Calculated properties

1. 3C-Ag(110) contact to tetragonal Cu2S(101): r2SCAN+rVV10 with HSE06 band edges (remark: this method failed a lab check: a barrier's change between two metals on one substrate) E_c − E_F at the interface 0.524 eV, E_F − E_v at the interface 0.792 eV